First-principles data

RbBa<sub>4</sub>B<sub>3</sub>N<sub>6</sub> (#229), gap: G0W0; the Bethe-Salpeter equation (on r²SCAN's bands); S<sub>1</sub> exciton binding energy (BSE): 0.523 eV; energy of the first bright exciton relative to the lowest singlet: 94 meV
BaSrCaO<sub>3</sub> (#156); the Bethe-Salpeter equation (on r²SCAN's bands); S<sub>1</sub> exciton binding energy (BSE): 0.529 eV; energy of the first bright exciton relative to the lowest singlet exciton: 0.000 meV; E(first non-dark singlet) − E(S<sub>1</sub>): 0.000 meV; singlet–triplet exchange splitting of the lowest exciton: 74.9 meV
GaAsO<sub>4</sub> (#20), gap: G0W0; the Bethe-Salpeter equation (on r²SCAN's bands); S<sub>1</sub> exciton binding energy (BSE): 1.092 eV; energy of the first bright exciton relative to the lowest singlet exciton: 737 meV; E(first non-dark singlet) − E(S<sub>1</sub>): 441 meV; total oscillator strength of the lowest bright exciton: 2.18 per nm³; lowest bright exciton oscillator strength for optimally polarised light: 6.5 per nm³; singlet–triplet exchange splitting of the lowest exciton: 372.1 meV
WOSBr<sub>6</sub> (#5); the Bethe-Salpeter equation (on r²SCAN's bands); S<sub>1</sub> exciton binding energy (BSE): 0.314 eV; energy of the first bright exciton relative to the lowest singlet exciton: 0.000 meV; total oscillator strength of the lowest bright exciton: 0.19 per nm³; lowest bright exciton oscillator strength for optimally polarised light: 0.6 per nm³; singlet–triplet exchange splitting of the lowest exciton: 146.5 meV
CuPO<sub>2</sub>F<sub>2</sub> (#63); the Bethe-Salpeter equation (on r²SCAN's bands); S<sub>1</sub> exciton binding energy (BSE): 1.454 eV; energy of the first bright exciton relative to the lowest singlet exciton: 627 meV; total oscillator strength of the lowest bright exciton: 3.46 per nm³; lowest bright exciton oscillator strength for optimally polarised light: 10.4 per nm³; singlet–triplet exchange splitting of the lowest exciton: 815.0 meV
PbLuO<sub>2</sub>F (#62), gap: HSE06; the Bethe-Salpeter equation (on r²SCAN's bands); S<sub>1</sub> exciton binding energy (BSE): 0.457 eV; energy of the first bright exciton relative to the lowest singlet exciton: 6 meV; total oscillator strength of the lowest bright exciton: 3.09 per nm³; lowest bright exciton oscillator strength for optimally polarised light: 9.3 per nm³; singlet–triplet exchange splitting of the lowest exciton: 212.0 meV
LiMg<sub>3</sub>GaO<sub>5</sub> (#8); the Bethe-Salpeter equation (on r²SCAN's bands); S<sub>1</sub> exciton binding energy (BSE): 0.497 eV; energy of the first bright exciton relative to the lowest singlet exciton: 0.000 meV
CsBiO<sub>2</sub> (#15); the Bethe-Salpeter equation (on r²SCAN's bands); S<sub>1</sub> exciton binding energy (BSE): 0.808 eV; energy of the first bright exciton relative to the lowest singlet exciton: 436 meV; total oscillator strength of the lowest bright exciton: 0.15 per nm³; lowest bright exciton oscillator strength for optimally polarised light: 0.4 per nm³; singlet–triplet exchange splitting of the lowest exciton: 260.6 meV
SrHF (#216); the Bethe-Salpeter equation (on r²SCAN's bands); S<sub>1</sub> exciton binding energy (BSE): 1.704 eV; energy of the first bright exciton relative to the lowest singlet exciton: 0.000 meV; total oscillator strength of the lowest bright exciton: 6.30 per nm³; lowest bright exciton oscillator strength for optimally polarised light: 6.3 per nm³; singlet–triplet exchange splitting of the lowest exciton: 440.1 meV
alpha-LiAlO<sub>2</sub>, gap: G0W0; the Bethe-Salpeter equation (on r²SCAN's bands); S<sub>1</sub> exciton binding energy (BSE): 0.786 eV; energy of the first bright exciton relative to the lowest singlet exciton: 0.000 meV; E(first non-dark singlet) − E(S<sub>1</sub>): 0.000 meV; singlet–triplet exchange splitting of the lowest exciton: 271.7 meV
zircon-type ScVO4 (I41/amd); the Bethe-Salpeter equation (on r²SCAN's bands); S<sub>1</sub> exciton binding energy (BSE): 0.734 eV; E(first non-dark singlet) − E(S<sub>1</sub>): 325 meV; singlet–triplet exchange splitting of the lowest exciton: 360.2 meV
KNa2BP2 (I4/mmm); the Bethe-Salpeter equation (on r²SCAN's bands); S<sub>1</sub> exciton binding energy (BSE): 0.754 eV; energy of the first bright exciton relative to the lowest singlet exciton: 624 meV; E(first non-dark singlet) − E(S<sub>1</sub>): 590 meV; singlet–triplet exchange splitting of the lowest exciton: 296.6 meV
SiH2 (Cmcm); the Bethe-Salpeter equation (on r²SCAN's bands); S<sub>1</sub> exciton binding energy (BSE): 0.847 eV; energy of the first bright exciton relative to the lowest singlet exciton: 0.000 meV; total oscillator strength of the lowest bright exciton: 10.69 per nm³; lowest bright exciton oscillator strength for optimally polarised light: 32.1 per nm³; singlet–triplet exchange splitting of the lowest exciton: 286.7 meV
KCaCeSbO<sub>6</sub> (#146); the Bethe-Salpeter equation (on r²SCAN's bands); S<sub>1</sub> exciton binding energy (BSE): 1.222 eV; energy of the first bright exciton relative to the lowest singlet exciton: 371 meV; total oscillator strength of the lowest bright exciton: 0.15 per nm³; singlet–triplet exchange splitting of the lowest exciton: 14.8 meV
elpasolite K<sub>2</sub>LiScF<sub>6</sub> (#225); the Bethe-Salpeter equation (on r²SCAN's bands); S<sub>1</sub> exciton binding energy (BSE): 3.369 eV; energy of the first bright exciton relative to the lowest singlet exciton: 342 meV; total oscillator strength of the lowest bright exciton: 0.97 per nm³; lowest bright exciton oscillator strength for optimally polarised light: 1.0 per nm³; singlet–triplet exchange splitting of the lowest exciton: 219.6 meV
cubic K<sub>2</sub>TeBr<sub>6</sub>; the Bethe-Salpeter equation (on r²SCAN's bands); S<sub>1</sub> exciton binding energy (BSE): 0.389 eV; energy of the first bright exciton relative to the lowest singlet exciton: 0.000 meV; total oscillator strength of the lowest bright exciton: 1.25 per nm³; singlet–triplet exchange splitting of the lowest exciton: 771.7 meV
LiGaO<sub>2</sub> (#115); the Bethe-Salpeter equation (on r²SCAN's bands); S<sub>1</sub> exciton binding energy (BSE): 0.517 eV; energy of the first bright exciton relative to the lowest singlet exciton: 0.000 meV; total oscillator strength of the lowest bright exciton: 2.87 per nm³; singlet–triplet exchange splitting of the lowest exciton: 106.3 meV
LiPO<sub>3</sub> (#15), gap: HSE06; the Bethe-Salpeter equation (on r²SCAN's bands); S<sub>1</sub> exciton binding energy (BSE): 1.267 eV; energy of the first bright exciton relative to the lowest singlet exciton: 18 meV; total oscillator strength of the lowest bright exciton: 0.20 per nm³; lowest bright exciton oscillator strength for optimally polarised light: 0.6 per nm³; singlet–triplet exchange splitting of the lowest exciton: 277.6 meV
SbO(OH) (#4); the Bethe-Salpeter equation (on r²SCAN's bands); S<sub>1</sub> exciton binding energy (BSE): 0.486 eV; E(first non-dark singlet) − E(S<sub>1</sub>): 0.000 meV; singlet–triplet exchange splitting of the lowest exciton: 612.6 meV
KNbO<sub>3</sub> (#148); the Bethe-Salpeter equation (on r²SCAN's bands); S<sub>1</sub> exciton binding energy (BSE): 1.483 eV; energy of the first bright exciton relative to the lowest singlet exciton: 310 meV; total oscillator strength of the lowest bright exciton: 1.64 per nm³; lowest bright exciton oscillator strength for optimally polarised light: 2.5 per nm³; singlet–triplet exchange splitting of the lowest exciton: 183.0 meV
K<sub>2</sub>In<sub>2</sub>Al<sub>3</sub>F<sub>13</sub> (#12); the Bethe-Salpeter equation (on r²SCAN's bands); S<sub>1</sub> exciton binding energy (BSE): 1.083 eV; energy of the first bright exciton relative to the lowest singlet exciton: 0.000 meV; E(first non-dark singlet) − E(S<sub>1</sub>): 0.000 meV; total oscillator strength of the lowest bright exciton: 3.48 per nm³; lowest bright exciton oscillator strength for optimally polarised light: 10.4 per nm³; singlet–triplet exchange splitting of the lowest exciton: 596.9 meV
Cs<sub>2</sub>(NO<sub>2</sub>)Cl (#25); the Bethe-Salpeter equation (on r²SCAN's bands); S<sub>1</sub> exciton binding energy (BSE): 3.669 eV; S<sub>1</sub>–T<sub>1</sub> exciton energy gap: 1055.4 meV
SrO (#194); the Bethe-Salpeter equation (on r²SCAN's bands); S<sub>1</sub> exciton binding energy (BSE): 0.462 eV; energy of the first bright exciton relative to the lowest singlet exciton: 0.000 meV; total oscillator strength of the lowest bright exciton: 0.45 per nm³; lowest bright exciton oscillator strength for optimally polarised light: 1.4 per nm³; singlet–triplet exchange splitting of the lowest exciton: 29.8 meV
NaTaSeF<sub>4</sub> (#9); the Bethe-Salpeter equation (on r²SCAN's bands); S<sub>1</sub> exciton binding energy (BSE): 1.516 eV; energy of the first bright exciton relative to the lowest singlet exciton: 0.000 meV; E(first non-dark singlet) − E(S<sub>1</sub>): 0.000 meV; total oscillator strength of the lowest bright exciton: 1.66 per nm³; lowest bright exciton oscillator strength for optimally polarised light: 5.0 per nm³; singlet–triplet exchange splitting of the lowest exciton: 229.2 meV